When tetragonal SnHfSr2O6 in I4/m is calculated with GGA-PBEsol, the unit cell volume is 267.2 Å³, the number of atoms in the cell is 20 and the volume per atom is 13.36 Å³.
We ran HSE06+D3 on zinc blende cadmium sulphide and found that its unit cell volume is 196.2 Å³ and its number of atoms in the cell is 8.
When tetragonal In2Mg2Sr in I4/mmm is calculated with GGA-PBEsol, the unit cell volume (10 atoms) is 276.9 Å³ and the volume per atom is 27.69 Å³.
When orthorhombic sodium germanate (Na2GeO3) in Cmc2_1 is calculated with r²SCAN, the unit cell volume is 329.8 Å³ and the number of formula units Z is 4.